Computed values

We ran MACE-MPA-0 (machine-learned potential) on HfZrCTe (P3̄m1) and found that its cell volume V (8 atoms) is 141.8 Å³ and its volume per atom is 17.73 Å³. When FeRh₃ (Pm3̄m) is calculated with r2SCAN, the cell volume V (4 atoms) is 53.88 Å³. We ran PET-OMat-S (machine-learned potential) on IrPt3 (Pm-3m) and found that its cell volume V is 61.42 Å³, its number of formula units Z is 1 and its volume per atom is 15.35 Å³. When Cu₂ZnSi₂ (C2/m) is calculated with HSEsol, the cell volume V (10 atoms) is 144.2 Å³ and the volume per atom is 14.42 Å³. We ran BEEF-vdW on cubic elpasolite Cs₂KMnF₆ and found that its cell volume V is 814.4 Å³ and its number of atoms in the cell is 40. We ran r2SCAN on TlBa₂O₃Br (P4/nmm) and found that its cell volume V (Z = 2) is 296.2 Å³. When CuSbS₂ (copper antimony disulfide) (R3m) is calculated with optB88-vdW, the cell volume V (hexagonal axes) is 276.3 Å³, the number of atoms in the cell is 12 and the volume per atom is 23.02 Å³. We ran LDA on AuCu4 (Immm) and found that its cell volume V is 121.2 Å³, its number of atoms in the cell is 10 and its volume per atom is 12.12 Å³.